DFT results

DFT-PBEsol gives Cd4 Mg1 Se5 (I-4m2, No. 119) an elastic tensor component C13 of 45.01 GPa, an elastic tensor component C33 of 61.22 GPa, an elastic tensor component C44 of 22.25 GPa, a Poisson's ratio (Voigt–Reuss–Hill average) of 0.363, a longitudinal wave velocity of the polycrystalline aggregate of 3.702 km/s and a transverse wave speed cT in a polycrystalline solid of 1.714 km/s. DFT-PBEsol gives Ag1 Au1 Pt1 Ti1 (I-4m2, No. 119) an elastic tensor component C13 of 167.8 GPa, an elastic tensor component C33 of 265.6 GPa, an elastic tensor component C44 of 87.09 GPa, a directionally averaged bare plasma frequency of 2.264 eV, a free-carrier plasma energy in the ab plane of 2.603 eV and a Drude ħω_p (c-axis component) of 1.351 eV. HSE12s predicts that Al1 Ga1 Y2 (P4/mmm, No. 123) has an elastic tensor component C13 of 52.98 GPa, an elastic tensor component C33 of 88.09 GPa, an elastic tensor component C44 of 63.25 GPa, a Poisson's ratio (Voigt–Reuss–Hill average) of 0.249, a longitudinal wave velocity of the polycrystalline aggregate of 4.893 km/s and a transverse wave speed cT in a polycrystalline solid of 2.828 km/s. DFT-PBEsol gives Co4 Ni3 (I4/mmm, No. 139) an elastic tensor component C13 of 196.3 GPa, an elastic tensor component C33 of 324.5 GPa, an elastic tensor component C44 of 165.9 GPa, a largest local magnetic moment (spin contribution) of 1.667 μB, a Poisson's ratio (Voigt–Reuss–Hill average) of 0.294 and a longitudinal wave velocity of the polycrystalline aggregate of 6.444 km/s. DFT-r2SCAN predicts that Ba4 S1 Se3 (R-3m, No. 166) has an elastic tensor component C13 of 28.82 GPa, an elastic tensor component C33 of 62.69 GPa, an elastic tensor component C44 of 30.97 GPa, a Poisson's ratio (Voigt–Reuss–Hill average) of 0.255, a longitudinal wave velocity of the polycrystalline aggregate of 3.882 km/s and a transverse wave speed cT in a polycrystalline solid of 2.227 km/s. vdW-DF3-opt2 predicts that Pb2TeBr2 (R-3m) has an elastic tensor component C13 of 15.29 GPa, an elastic tensor component C33 of 24.37 GPa, an elastic tensor component C44 of 12.16 GPa and a Poisson's ratio (Voigt–Reuss–Hill average) of 0.283. DFT-PBEsol predicts that Sc2ZnO4 (R3m) has an elastic tensor component C13 of 98.28 GPa, an elastic tensor component C33 of 235.9 GPa, an elastic tensor component C44 of 53.86 GPa, a Poisson's ratio (Voigt–Reuss–Hill average) of 0.342, a longitudinal wave velocity of the polycrystalline aggregate of 7.468 km/s and a transverse wave speed cT in a polycrystalline solid of 3.658 km/s. rVV10 gives I2 Sr2 Te1 (P-3m1, No. 164) an elastic tensor component C13 of 13.49 GPa, an elastic tensor component C33 of 25.02 GPa, an elastic tensor component C44 of 9.10 GPa and a Poisson's ratio (Voigt–Reuss–Hill average) of 0.290. r²SCAN+D3(BJ) predicts that S5 Te1 Ti3 (P31m, No. 157) (on the lattice of Hf3S5Te) has an elastic tensor component C13 of -1.32 GPa, an elastic tensor component C33 of 8.31 GPa, an elastic tensor component C44 of 7.01 GPa and a Poisson's ratio (Voigt–Reuss–Hill average) of 0.077. DFT-HSE06 gives Ta1 Zr1 (P4/nmm, No. 129) an elastic tensor component C13 of 94.81 GPa, an elastic tensor component C33 of 165.0 GPa, an elastic tensor component C44 of 59.75 GPa, a Poisson's ratio (Voigt–Reuss–Hill average) of 0.305, a longitudinal wave velocity of the polycrystalline aggregate of 4.246 km/s and a transverse wave speed cT in a polycrystalline solid of 2.247 km/s.